cobalt phosphosulfide [No. 31] by r2SCAN → energy above the hull (EAH) 0.0 meV atom⁻¹, crystal binding energy relative to isolated atoms 4.30 eV per atom, D_calc 5.02 g cm⁻³; vs experiment: CoPS (pyrite-type derivative): density 5.08 g/cm³ (298 K, tetragonal, X-ray density)